Computed values

According to r2SCAN, Mn1 Re1 Si1 (P-3m1) has a total spin moment of 0.1 μB/formula unit.
According to HSE06, SrV3NSe4 (Pmmn) has a total spin moment of 0.00 μB/formula unit.
At the r2SCAN level, Mn1 O7 V2 (C2) shows a total spin moment of 0.00 μB/formula unit.
According to r2SCAN, Mn2 Nb1 O6 V1 (R3) has a total spin moment of 0.00 μB/formula unit.
According to r2SCAN, lithium nickel oxide (LiNiO2) (P21/c) (remark: other calculations of this phase find no net moment) has a total spin moment of 1.0 μB/formula unit.
At the r2SCAN level, Ge1 Ni2 V1 (P63/mmc) shows a total spin moment of 0.00 μB/formula unit.
According to PBEsol, Mo2AlCo5 (Amm2) has a total spin moment of 0.44 μB/formula unit.
At the r2SCAN+U level, Cl1 K1 Mo1 O5 P1 (P4/nmm) shows a total spin moment of 0.00 μB/formula unit.
According to r2SCAN+U, BaMnFe3O7 (P3) has a total spin moment of 1.00 μB/formula unit.
According to r2SCAN+rVV10, NiBi2 (Fm-3m) has a total spin moment of 0.00 μB/formula unit.
At the HSE06 level, Co2GeS4 (I-42m) (remark: doubtful: it relaxed to a cell whose proportions differ from the given one's by over 8%) shows a total spin moment of 0.00 μB/formula unit.
At the r2SCAN level, Ga3 Zr1 (Pm-3m) shows a total spin moment of 0.00 μB/formula unit.